First-principles data

Within r2SCAN, copper tantalum telluride (111) (space group #215) (remark: may be polar) is found to have a specific surface energy of 0.60 J/m^2.
Within r2SCAN+rVV10, AlNbMoO$_{7}$ (space group #13) is found to have a mean atomic volume of 10.8 Å³ per atom.
Ce(CN$_{2}$)F (space group #63) was studied in r2SCAN, where its electric field gradient V$_{zz}$ at F equals -4.60 ×10²¹ V/m² and its F-site field-gradient asymmetry parameter equals 0.45.
Within HSE06+SOC, the junction between In$_{x}$Ga$_{1-x}$N (x = 0.0625) and Al$_{x}$Ga$_{1-x}$N (x = 0.5625) (substrate: GaN(0001)) is found to have an electron barrier from In$_{0.0625}$Ga$_{0.9375}$N into Al$_{0.5625}$Ga$_{0.4375}$N of 0.826 eV, a calculated band gap of In$_{0.0625}$Ga$_{0.9375}$N of 2.96 eV and a calculated band gap of Al$_{0.5625}$Ga$_{0.4375}$N of 4.22 eV.
Within r2SCAN, Sc$_{2}$Mo$_{3}$Si$_{4}$ (100) (space group #62) (terminated by half a plane of Sc over Si, Mo$_{3}$Si$_{2}$, Si, Si, Mo$_{3}$Si$_{2}$, Si, 4 Sc and Si) is found to have a work function φ of 3.64 eV.
Within r2SCAN, RbLiSeO4 (space group P63) is found to have an in-plane (ab) electron effective mass of 0.65 m₀ and an effective electron mass in the c direction of 0.66 m₀.
wolfram was studied in HSE06, where its isotropic Poisson ratio (VRH) equals 0.280, its isotropic aggregate V$_{P}$ equals 5.389 km/s, its polycrystalline transverse sound velocity equals 2.981 km/s and its Debye temperature Θ$_{D}$ from the average sound velocity equals 393.9 K. As measured, it has a Poisson's ratio of 0.28 (wire), a longitudinal speed of sound of 5410 m/s, or 5.41 km/s (polycrystal, drawn), a transverse speed of sound of 2.88 km/s and a Debye temperature of 310 K (3-layer polytype, calorimetric, fitted where Cm = half of 3R).
Within r2SCAN, lithium strontium orthosilicate (space group #152) is found to have an average on-site harmonic force constant for lithium of 83 N/m, an average on-site harmonic force constant for strontium of 134 N/m, an average on-site harmonic force constant for silicon of 729 N/m and an average on-site harmonic force constant for oxygen of 263 N/m.
Within r2SCAN+rVV10 with HSE06 band edges, tin on the bismuth site in bismuthyl iodate (space group #29) (equilibrated with the crystal's decomposition phases) (remark: further charges may be stable) is found to have an E$_{form}$ (E$_{F}$ at midgap) of 2.63 eV.
Mn4Co3Ni (space group P4/mmm) was studied in r2SCAN, where its Mn 3d electron count per atom (filled states) equals 5.7, its normalized first moment of the occupied Mn 3d projected density of states about E$_{F}$ equals -2.18 eV, its Co 3d electron count per atom (filled states) equals 7.9, its normalized first moment of the occupied Co 3d projected density of states about E$_{F}$ equals -1.80 eV, its Ni 3d electron count per atom (filled states) equals 8.8 and its normalized first moment of the occupied Ni 3d projected density of states about E$_{F}$ equals -2.53 eV.
Within r2SCAN+rVV10, tetragonal Zr$_{2}$Ni(211) on top of body-centered tetragonal In(110) is found to have a separation work of 2.97 J/m^2, a shortest nearest-neighbor distance across the interface of 2.58 Å and a contact potential of -0.03 eV.
Within r2SCAN, Y$_{3}$Mg$_{3}$CuAuGa (space group #174) is found to have an average Bader volume of Y of 17.7 Å³, an average Bader volume of Mg of 8.7 Å³, an average Bader volume of Cu of 41.2 Å³, an average Bader volume of Au of 40.8 Å³ and an average Bader volume of Ga of 38.9 Å³.
Within r2SCAN+rVV10, Cu(IO$_{3}$)$_{2}$·2H$_{2}$O (space group #14) is found to have a high-frequency edge of the phonon DOS of 3249 cm-1, a zone-center wavenumber ν$_{LO}$ of the highest longitudinal mode of 3249 cm-1, a mean vibrational frequency of 703 cm-1, a Debye temperature from the first moment of the phonon density of states of 1349 K, a largest frequency gap in the phonon band structure of 1380 cm-1 and a zero-point energy (ZPE) of 130.7 meV atom⁻¹.
C$_{3}$H$_{9}$HgI$_{3}$S (space group #14) was studied in r2SCAN+rVV10, where its average Bader volume of Hg equals 26.6 Å³, its average Bader volume of C equals 11.1 Å³, its average Bader volume of H equals 6.4 Å³, its average Bader volume of S equals 18.9 Å³ and its average Bader volume of I equals 49.7 Å³.
Within r2SCAN, Zr$_{2}$Nb$_{3}$W (space group #166) is found to have a nearest-neighbour bond length d(Nb–W) of 2.74 Å and a nearest-neighbour bond length d(Zr–Nb) of 3.19 Å.
The 121Sb Mössbauer spectrum of ZnSbAsO6 (space group P-31c) was studied in r2SCAN, where its antimony isomer shift referenced to InSb equals 7.96 mm/s, its eQV_zz(Sb) equals -3.12 mm/s, its electric field gradient V$_{zz}$ at Sb equals 7.12 ×10²¹ V/m² and its Sb-site field-gradient asymmetry parameter equals 0.00.
Ba$_{3}$Np$_{2}$N$_{6}$ (space group #139) was studied in r2SCAN, where its net spin moment equals 0.04 μB/atom.
Within r2SCAN+rVV10, Cs$_{3}$La$_{2}$PuTe$_{6}$ (space group #12) is found to have a m$_{e}$*[010] of 9.9 m₀ and an electron effective mass in a direction tilted 6 degrees from the a axis of 36 m₀.
Within r2SCAN with HSE06 band edges, a tantalum-on-lithium antisite defect in Li$_{7}$TaO$_{6}$ (space group #146) (at (0, 0, 0), Wyckoff 3a) is found to have a charge-state transition level (+/0) referenced to the VBM of 4.86 eV, a charge-state transition level (+/0) under the CBM of 1.24 eV, a charge-state transition level (0/-) referenced to the VBM of 5.03 eV, a charge-state transition level (0/-) under the CBM of 1.07 eV, a charge-state transition level (-/2-) referenced to the VBM of 5.76 eV and a charge-state transition level (-/2-) under the CBM of 0.33 eV.
Within r2SCAN+SOC, free holes in vanadium dioxide fluoride (space group #62) is found to have a Seebeck coefficient (1e+18 cm⁻³ doping, 900 K) of 817 μV/K, a Seebeck coefficient (1e+19 cm⁻³ doping, 900 K) of 618 μV/K, a Seebeck coefficient (1e+20 cm⁻³ doping, 900 K) of 420 μV/K and a Seebeck coefficient (1e+21 cm⁻³ doping, 900 K) of 223 μV/K.
Within r2SCAN, amorphous Fe$_{0.72}$Cr$_{0.06}$Si$_{0.06}$B$_{0.16}$ (remark: a learned potential made the glass) is found to have a density of 7.12 g cm⁻³.
Within r2SCAN, TaNi$_{2}$Al$_{5}$ (space group #139) is found to have a calculated E$_{g}$ (with SOC) of 0.00 eV.
Within r2SCAN+rVV10, C$_{9}$H$_{16}$O$_{5}$S (space group #4) is found to have a C44 of 12.7 GPa, a C55 of 5.4 GPa, a C66 of 8.5 GPa, a C15 of 1.6 GPa, a C25 of -0.8 GPa and a C35 of 1.0 GPa.
Within HSE06+SOC, free holes in Al$_{4}$GeO$_{8}$ (space group #12) (remark: The holes are so heavy that they may hop rather than move in bands, which the calculation assumes) is found to have a Seebeck coefficient (1e+18 cm⁻³ doping, 600 K) of 766 μV/K, a Seebeck coefficient (1e+19 cm⁻³ doping, 600 K) of 568 μV/K, a Seebeck coefficient (1e+20 cm⁻³ doping, 600 K) of 369 μV/K and a Seebeck coefficient (1e+21 cm⁻³ doping, 600 K) of 171 μV/K.
Within HSE06, magnesium on the hafnium site complexed with fluorine on the oxygen site in monoclinic hafnium(IV) oxide (space group #14) (remark: the host may rearrange around F_O–Mg_Hf(+1)) is found to have a metastable charge-state transition level (+/0) referenced to the VBM of 1.40 eV and a metastable charge-state transition level (+/0) under the CBM of 4.29 eV.
beta-Si3N4 (space group P63/m) (+1% biaxial strain in the (0001) plane) was studied in PBEsol, where its energy relative to the unstrained structure equals 3.558 meV atom⁻¹ and its ⟨σ$_{∥}$⟩ (tension positive) equals 5.388 GPa.
Within r2SCAN, Ga on amorphous HfSiO4 (remark: a learned potential made the glass) is found to have an electrode work function (WF) after interface cleavage of 4.217 eV and a work of adhesion W$_{ad}$ for rigid separation of 0.398 J/m^2.
Within SOGGA11, scandium on the titanium site (site 1 of 3) in HfTi$_{3}$C$_{2}$As$_{2}$ (space group #156) (substituted fraction x = 1/12) is found to have a substitutional energy of 0.24 eV.
Within r2SCAN, Zr$_{5}$NbN$_{5}$H$_{2}$ (space group #160) is found to have a mean atomic volume of 11.1 Å³ per atom.
Within r2SCAN+rVV10, amorphous Ag$_{0.08}$Si$_{0.29}$S$_{0.63}$ (remark: a learned potential made the glass) is found to have a vibrational specific heat (harmonic, T = 500 K) of 0.628 J/g·K and a vibrational specific heat (harmonic, T = 600 K) of 0.641 J/g·K.
Within r2SCAN, RbKTcF$_{6}$ (space group #163) is found to have an electric field gradient V$_{zz}$ at F of 10.5 ×10²¹ V/m² and a F-site field-gradient asymmetry parameter of 0.12.
Hg2TcO2F4 (space group C2/m) was studied in r2SCAN+rVV10 shifted to the HSE06 gap, where its zero-frequency electronic refractive index equals 2.28, its clamped-ion dielectric permittivity ε(∞) equals 5.21, its 589 nm refractive index equals 2.48, its birefringence in the long-wavelength limit equals 0.907, its birefringence (λ = 589 nm) equals 1.126 and its photon energy hν at the 1 per micron onset of direct absorption equals 2.41 eV.